First-principles data

Na2Zn3(SeO3)4 (C2/c) by PBE+D3 => formation energy -1.2 eV/atom
C16H18O8Zn (C2) by r2SCAN+rVV10 => electrons per atom (filled shells, Zn 3d) 10, band centre from the valence band top (filled shells, Zn 3d) -5.04 eV, electrons per atom (filled shells, H 1s) 0.6, band centre from the valence band top (filled shells, H 1s) -6.00 eV, electrons per atom (filled shells, C 2p) 2.7, band centre from the valence band top (filled shells, C 2p) -4.94 eV
scheelite SrWO4 (I41/a), +1.6% uniaxial deformation along [110] by SCAN0 => computed smallest direct gap 7.070 eV
KInBr4 (Pnna) by r2SCAN+rVV10 => band centre from the valence band top (filled shells, Br 4p) -1.04 eV
Co2Pt8ZnCd (I4/mmm) by PBEsol => computed band gap 0.0 eV
MnTeS (P2/m) by r2SCAN+rVV10 => electrons per atom (filled shells, S 3p) 4.7, band centre from the Fermi level (filled shells, S 3p) -3.63 eV
Zr5Pb3Se (P63/mcm) by r²SCAN => mean interband ε2 from 800 to 2500 nm 35
PaOs3B (P63/mmc) by Meep, on r2SCAN+rVV10 => wire-grid extinction ratio at 365 nm 49.8 dB, wire-grid transmittance at 365 nm 58 %
K3Co2F7 (C2), (311) surface, ending in KF over Co and 2 F, from the bulk band edges by HSE06 => surface electron affinity 1.3 eV
WMoS4 (P-6m2), p-type transport by r2SCAN+SOC (remark: The undoped crystal's own electrons and holes change the coefficient by 10 μV/K or more up to 10¹⁸ per cm³ at 900 K, and the second set's often at heavier doping and lower temperature too. Those values hang on the gap, and on giving electrons and holes the same relaxation time. r2SCAN usually makes a gap too narrow. HSE06 gives these bands a gap of 1.34 eV) => Seebeck coefficient at 300 K (doping 1e+18 per cm³) 454 μV/K, Seebeck coefficient at 300 K (doping 1e+19 per cm³) 260 μV/K, Seebeck coefficient at 300 K (doping 1e+20 per cm³) 94 μV/K, Seebeck coefficient at 300 K (doping 1e+21 per cm³) 36 μV/K
Sr4FeNbO8 (Cmmm) by r2SCAN+U => hole mass (along a) 6.0 m_e, hole mass (along c) 14 m_e, hole mass (along b) 22 m_e
Ag2GaBO4 (I-4) by HSE06 => computed least direct gap 2.45 eV